Computed values

| Formula | Method | Valence offset (film less substrate) [eV] | Conduction offset (film less substrate) [eV] |
|---|---|---|---|
| TiNiSn(110) (F-43m)/BN(110) (F-43m) heterojunction | r2SCAN+rVV10 with HSE06 band edges | 2.32 | -2.88 |
| HfO2(010) (Pbca)/Ge2Sb2Te5(0001) (P-3m1) heterojunction | r2SCAN+rVV10 with HSE06 band edges | -3.45 | 2.23 |